Simulation summary

## Co2RuIr (P4/mmm)
LDA results
remark: another spin order may be lower
total magnetic moment: 1.39 μB per formula unit

## K3As (P63/mmc)
r²SCAN results
total magnetic moment: 0.00 μB per formula unit

## FeLaBaO3 (R-3m)
r²SCAN+U results
total magnetic moment: 0.00 μB per formula unit

## InIr2Mg (Fm-3m)
r²SCAN results
total magnetic moment: 0.00 μB per formula unit